First-principles data

Co3Ti3SbTe3 [R3m], orbitals: Co Sb Te Ti
functional: r2SCAN+rVV10
relative Sb-p weight at the conduction band edge of the isolated layer: 6 %
relative Te-s weight at the conduction band edge of the isolated layer: 0.0 %
relative Te-p weight at the conduction band edge of the isolated layer: 5 %
relative Ti-s weight at the conduction band edge of the isolated layer: 0.0 %
Ti d character at the conduction band minimum of the free-standing monolayer: 47 %